Calculated properties

The (100) surface of orthorhombic LuLaO$_3$ (top layer 2 O, then LaO, from the bulk band edges) was studied in r2SCAN, where its valence band maximum below the vacuum level equals 5.6 eV.
Within PBEsol, the (11$\bar{2}$0) surface of USrO$_4$ (space group R$\bar{3}$m) (5.8 Å slab) is found to have a valence band maximum below the vacuum level of 4.7 eV.
Within HSE06, the (001) surface of HfCu$_2$S$_2$Se (space group C2/m) (13.3 Å slab) is found to have a valence band maximum below the vacuum level of 5.1 eV.
Within HSE06, the (110) surface of NaMgSO$_4$F (space group C2/c) (top layer O, then NaSO, from the bulk band edges) is found to have a valence band maximum below the vacuum level of 9.4 eV.
Within r2SCAN, the (001) surface of Mg3ZnO4 (space group P4/mmm) (ending in ZnO over MgO, from the bulk band edges) is found to have a valence band maximum below the vacuum level of 5.3 eV.
Within r2SCAN, the (010) surface of Ca$_3$Li$_4$Si$_2$N$_6$ (space group C2/m) is found to have a valence band maximum below the vacuum level of 2.9 eV.
The (01$\bar{1}$5) surface of Nb$_2$Sr$_3$O$_8$ (space group R$\bar{3}$) was studied in r2SCAN+rVV10, where its valence band maximum below the vacuum level equals 6.7 eV.
The (111) surface of Nd$_2$O$_3$ (space group Ia$\bar{3}$) was studied in r2SCAN (remark: 4f levels left out), where its valence band maximum below the vacuum level equals 5.3 eV.
The (100) surface of TlFr$_4$Br$_5$ (space group I4) (11.3 Å slab) was studied in PBEsol, where its valence band maximum below the vacuum level equals 5.3 eV.
The (110) surface of Cs2KCoF6 (space group Immm) (ending in half a plane of Cs over F, from the bulk band edges) was studied in HSE06, where its valence band maximum below the vacuum level equals 6.7 eV.
The (110) surface of Nb$_2$NiO$_6$ (space group P2$_1$/c) was studied in r2SCAN+U, where its valence band maximum below the vacuum level equals 7.4 eV.
Within r2SCAN+U, the (001) surface of tetragonal spinel Mn$_2$MgO$_4$ (top layer half a layer of Mg, then Mn$_2$O$_4$, from the bulk band edges) is found to have a valence band maximum below the vacuum level of 5.6 eV.
The (11$\bar{2}$0) surface of AgBa$_2$LiP$_2$ (space group P$\bar{6}$m2) (6.7 Å slab) was studied in PBEsol, where its valence band maximum below the vacuum level equals 2.9 eV.
Within r2SCAN+rVV10, the (001) surface of Ba2In5P5 (space group Pnma) (ending in Ba2InP over InP, In and P, from the bulk band edges) is found to have a valence band maximum below the vacuum level of 3.0 eV.
The (010) surface of NbTa$_3$Tl$_2$O$_{11}$ (space group C222$_1$) was studied in r2SCAN, where its valence band maximum below the vacuum level equals 6.4 eV.
The (10$\bar{2}$) surface of ScP$_3$O$_9$ (space group P$\bar{1}$) was studied in r2SCAN, where its valence band maximum below the vacuum level equals 8.7 eV.
The (102) surface of ZrCuSiAs-type MnLaAsO (top layer MnO, then As, from the bulk band edges) was studied in HSE06, where its valence band maximum below the vacuum level equals 4.2 eV.
Within LDA, the (001) surface of CaCO$_3$ (space group P$\bar{1}$) (18.7 Å slab) is found to have a valence band maximum below the vacuum level of 6.0 eV.
Within r2SCAN, the (100) surface of La$_2$Si$_3$O$_9$ (space group C2/m) (top layer O, then LaO, from the bulk band edges) is found to have a valence band maximum below the vacuum level of 6.4 eV.
Within HSEsol, the (10$\bar{1}$0) surface of Al$_2$Ga$_3$SbN$_3$As$_3$ (space group P31m) (15.4 Å slab) is found to have a valence band maximum below the vacuum level of 4.7 eV.
The (0001) surface of NaPt2S3 (space group P-3m1) was studied in r2SCAN+rVV10, where its valence band maximum below the vacuum level equals 4.3 eV.
The (010) surface of Sr3SbP (space group Pnma) (ending in half a plane of SrSb over Sr, from the bulk band edges) was studied in HSE06, where its valence band maximum below the vacuum level equals 3.9 eV.
Within HSE06, the (001) surface of BaMnPO$_4$F$_2$ (space group P2$_1$/c) (top layer O, then O (out of BaPO), F, BaP (out of BaPO) and O, from the bulk band edges) is found to have a valence band maximum below the vacuum level of 8.3 eV.
Within r2SCAN, the (100) surface of MgMo2O7 (space group P21/c) (ending in O over O and Mo, from the bulk band edges) is found to have a valence band maximum below the vacuum level of 9.6 eV.